K3TbBi2Te6 (C2/m) was studied in r2SCAN+rVV10, where its n-type DOS effective mass equals 0.88 m0, its effective density of states in the conduction band at 300 K equals 2.1e+19 per cm³, its energy separation between the two lowest conduction bands equals 0.35 eV, its effective mass (holes) equals 1.0 m0, its mh* (DOS) equals 5.7 m0 and its effective density of states for holes at T = 300 K equals 3.4e+20 per cm³.
Within r2SCAN+rVV10, KUS3 (No. 221) is found to have an n-type DOS effective mass of 6.0 m0, an effective density of states in the conduction band at 300 K of 3.7e+20 per cm³, a ΔE to next CB (same spin) of 0.00 eV, an effective mass (holes) of 0.61 m0, a mh* (DOS) of 3.2 m0 and an effective density of states for holes at T = 300 K of 1.4e+20 per cm³.
NaFeV2O7 (No. 5) was studied in r2SCAN+U, where its n-type DOS effective mass equals 9.7 m0, its effective density of states in the conduction band at 300 K equals 7.6e+20 per cm³, its ΔE to next CB (same spin) equals 0.00 eV, its effective mass (holes) equals 13 m0, its mh* (DOS) equals 12 m0 and its effective density of states for holes at T = 300 K equals 9.8e+20 per cm³.
Ag2CoGaF7 (No. 74) was studied in r2SCAN+U, where its n-type DOS effective mass equals 0.52 m0, its effective density of states in the conduction band at 300 K equals 9.4e+18 per cm³, its ΔE to next CB (same spin) equals 1.87 eV, its effective mass (holes) equals 8.0 m0, its mh* (DOS) equals 6.5 m0 and its effective density of states for holes at T = 300 K equals 4.2e+20 per cm³.
NaZnCo2F8 (Cmmm) was studied in r2SCAN+U, where its n-type DOS effective mass equals 13 m0, its effective density of states in the conduction band at 300 K equals 1.2e+21 per cm³, its ΔE to next CB (same spin) equals 2.16 eV, its effective mass (holes) equals 35 m0, its mh* (DOS) equals 18 m0 and its effective density of states for holes at T = 300 K equals 1.8e+21 per cm³.
NaGaHfCl6 (No. 163) was studied in r2SCAN+rVV10, where its n-type DOS effective mass equals 2.5 m0, its effective density of states in the conduction band at 300 K equals 9.7e+19 per cm³, its energy separation between the two lowest conduction bands equals 0.21 eV, its effective mass (holes) equals 0.79 m0, its mh* (DOS) equals 0.76 m0 and its effective density of states for holes at T = 300 K equals 1.7e+19 per cm³.
K2Na3SiP3 (Pnma) was studied in r2SCAN+rVV10, where its n-type DOS effective mass equals 1.1 m0, its effective density of states in the conduction band at 300 K equals 3e+19 per cm³, its energy separation between the two lowest conduction bands equals 0.00 eV, its effective mass (holes) equals 5.1 m0, its mh* (DOS) equals 9.6 m0 and its effective density of states for holes at T = 300 K equals 7.5e+20 per cm³.
CoFeV4O12 (No. 1) was studied in r2SCAN+U, where its n-type DOS effective mass equals 6.2 m0, its effective density of states in the conduction band at 300 K equals 3.8e+20 per cm³, its ΔE to next CB (same spin) equals 0.01 eV, its ΔE from CBM to opposite-spin CBM equals 0.06 eV, its effective mass (holes) equals 22 m0 and its mh* (DOS) equals 11 m0.